Simulation summary

crystal & symmetry & method & result \\
\hline
cobaltite (cobalt sulfarsenide) & - & r2SCAN+rVV10 & volume of the unit cell (12 atoms) 170.3 Å³ \\
Li2YbO2 & P-3m1 & r2SCAN & volume of the unit cell 52.60 Å³; number of formula units Z 1; volume per atom 10.52 Å³ \\
Hf2TaNbN4 & P3m1 & PBEsol & volume of the unit cell (8 atoms) 87.16 Å³ \\
TlSe-type TlInTe2 & I4/mcm & PBEsol & volume of the unit cell 498.9 Å³; number of atoms in the cell 16; volume per atom 31.18 Å³ \\